DFT results

At the r2SCAN+rVV10 level, ZrS2I2 [P-1] shows a hole density-of-states effective mass of 4.0 m_0, a 300 K effective density of valence-band states N_V of 2e+20 per cm³ and a VB1–VB2 splitting of 0.27 eV.